Compound  Space group  Theory  Result
TaMgLaBaO6  #12  r2SCAN  cell volume (40 atoms) 524.4 Å³; volume per atom 13.11 Å³
C54 TiSi2  -  PBEsol  cell volume 332.3 Å³; number of formula units Z 8
LiCaAs  #187  SCAN+rVV10  cell volume (Z = 1) 63.77 Å³
Ru2WLi  #225  r2SCAN  volume of the conventional unit cell (16 atoms) 217.6 Å³